According to r2SCAN, rhombohedral SrY(BO3)2 (R-3, No. 148) has a plasma frequency of 0.98 eV, a rms Fermi velocity of 0.92 ×10⁵ m/s, a resistivity times mean free path of 51.3 ×10⁻¹⁶ Ω m², a lowest plasma frequency of 0.57 eV, a highest plasma frequency of 1.13 eV and a resistivity times mean free path along best axis of 40.1 ×10⁻¹⁶ Ω m². According to r²SCAN+rVV10, monoclinic La6Os2PtBr3 (C2/m, No. 12) has a plasma frequency of 2.51 eV, a rms Fermi velocity of 4.13 ×10⁵ m/s, a resistivity times mean free path of 34.8 ×10⁻¹⁶ Ω m², a lowest plasma frequency of 0.84 eV, a highest plasma frequency of 3.02 eV and a resistivity times mean free path along best axis of 24.3 ×10⁻¹⁶ Ω m². At the r2SCAN level, monoclinic Y3Cu4Ga2 (C2/m, No. 12) shows a plasma frequency of 3.84 eV, a rms Fermi velocity of 3.94 ×10⁵ m/s, a resistivity times mean free path of 14.6 ×10⁻¹⁶ Ω m², a lowest plasma frequency of 3.19 eV, a highest plasma frequency of 4.64 eV and a resistivity times mean free path along best axis of 10.7 ×10⁻¹⁶ Ω m². According to r2SCAN, tetragonal LaAuZn2In (I-4m2, No. 119) has a plasma frequency of 5.07 eV, a rms Fermi velocity of 5.49 ×10⁵ m/s, a resistivity times mean free path of 11.8 ×10⁻¹⁶ Ω m², a lowest plasma frequency of 4.68 eV, a highest plasma frequency of 5.25 eV and a resistivity times mean free path along best axis of 11.0 ×10⁻¹⁶ Ω m². According to r2SCAN, monoclinic Y2Mn2C3 (C2/m, No. 12) has a plasma frequency of 2.89 eV, a rms Fermi velocity of 3.53 ×10⁵ m/s, a resistivity times mean free path of 21.8 ×10⁻¹⁶ Ω m², a lowest plasma frequency of 1.67 eV, a highest plasma frequency of 4.25 eV and a resistivity times mean free path along best axis of 10.6 ×10⁻¹⁶ Ω m². According to r2SCAN, tetragonal Y2Cu4P5 (I4/mmm, No. 139) has a plasma frequency of 3.95 eV, a rms Fermi velocity of 6.26 ×10⁵ m/s, a resistivity times mean free path of 22.0 ×10⁻¹⁶ Ω m², a lowest plasma frequency of 1.23 eV, a highest plasma frequency of 4.76 eV and a resistivity times mean free path along best axis of 15.4 ×10⁻¹⁶ Ω m². At the r2SCAN level, orthorhombic PtCuSi (Pnma, No. 62) shows a plasma frequency of 4.81 eV, a rms Fermi velocity of 6.75 ×10⁵ m/s, a resistivity times mean free path of 15.3 ×10⁻¹⁶ Ω m², a lowest plasma frequency of 3.86 eV, a highest plasma frequency of 6.15 eV and a resistivity times mean free path along best axis of 9.96 ×10⁻¹⁶ Ω m². At the r²SCAN+rVV10 level, trigonal Nb2VSe2S4 (P3m1, No. 156) shows a plasma frequency of 1.33 eV, a rms Fermi velocity of 2.08 ×10⁵ m/s, a resistivity times mean free path of 71.9 ×10⁻¹⁶ Ω m², a lowest plasma frequency of 0.33 eV, a highest plasma frequency of 1.61 eV and a resistivity times mean free path along best axis of 49.8 ×10⁻¹⁶ Ω m².